Calculations on Cl on O's site in LaY7O12 in C2/c (site 8f at 0.13 0.36 0.03) with r²SCAN with HSE06 band edges yield a number of unpaired electrons (q = +1) of 0.00, a number of unpaired electrons (q = 0) of 1 and a number of unpaired electrons (q = -1) of 0.00.
Calculations on a strontium interstitial in α-Al2SrO4 with r²SCAN with HSE06 band edges (remark: further charges may be stable) yield a number of unpaired electrons (q = +2) of 0.00 and a number of unpaired electrons (q = +1) of 1.